With PET-OMAD-S+D3(BJ) (machine-learned potential), we obtain for GaAl₂P₃ (P3m1) a unit cell volume of 119.0 Å³, a number of atoms in the cell of 6 and a volume per atom of 19.83 Å³.
Calculations on MoCr₃Si₄ (R3) with r2SCAN yield a unit cell volume (hexagonal axes, Z = 3) of 300.8 Å³.
With r2SCAN, we obtain for Sc₆Ni₁₈Si₁₁ (Immm) a unit cell volume (140 atoms) of 1725 Å³.
With r2SCAN+rVV10, we obtain for Sr₄P₃ (I4̄3d) a unit cell volume of 782.9 Å³, a number of formula units Z of 4 and a volume per atom of 27.96 Å³.
With PET-OMat-S (machine-learned potential), we obtain for Hf₂BiN (P6₃/mmc) (remark: doubtful: it relaxed to a cell whose proportions differ from the given one's by over 8%) a volume of the conventional unit cell of 142.7 Å³, a number of formula units Z of 2 and a volume per atom of 17.84 Å³.
With r2SCANh, we obtain for bismuth oxide (Bi₂O₃) (P2₁2₁2) a unit cell volume of 1079 Å³, a number of formula units Z of 12 and a volume per atom of 17.98 Å³.
Calculations on LiRh2Mg (Fm-3m) with PBEsol yield a unit cell volume (Z = 4) of 215.7 Å³.
With AM05, we obtain for copper(II) metaarsenite (CuAs₂O₄) (P4₂/mbc) a volume of the unit cell of 452.8 Å³ and a number of atoms in the cell of 28.